Simulation summary

In₃LaAs₂ [P3̄m1] was studied in PET-MAD-S 1.6 (machine-learned potential), where its unit cell volume equals 148.2 Å³ and its number of formula units Z equals 1.

Within r2SCAN+rVV10, RbSnBrCl₂ [P2₁/m] is found to have a unit cell volume (Z = 2) of 325.5 Å³.

zinc-blende SiGe [F-43m] was studied in DFT-LDA, where its unit cell volume (8 atoms) equals 168.7 Å³ and its volume per atom equals 21.08 Å³.

Within rev-vdW-DF2, RbMnP [P4/nmm] (remark: doubtful: this method may have relaxed the cell to another structure than the given one) is found to have a unit cell volume (Z = 2) of 169.4 Å³ and a volume per atom of 28.24 Å³.